First-principles data

Q: What does r²SCAN give for TaGaPb4O8 in Cmmm (constrained to the Ba4GaTaO8 lattice)?
A: The mean NN distance is 2.196 Å and the avg. NN distance at the Pb site (9 neighbors) is 2.831 Å.

Q: What does RPBE give for the (010) surface of Ir5Th2B4 in Fmmm (remark: on the Th2Ir side of (010), next to Ir and Th)?
A: The dissociation barrier of adsorbed N2 (RPBE) is 0.87 eV, the final-state energy EFS for N2 dissociation (adjacent fragments, RPBE) is -1.52 eV and the RPBE transition-state energy for N2 dissociation is -0.004 eV.